Simulation summary

monoclinic nickel tungsten oxide (NiWO4) [P2/c, #13], transition: Néel / HSE06 fit to orders, Monte Carlo / T_N (HSE06, fit to magnetic configurations) 32 K [observed: Néel temperature = 67 K (wolframite)]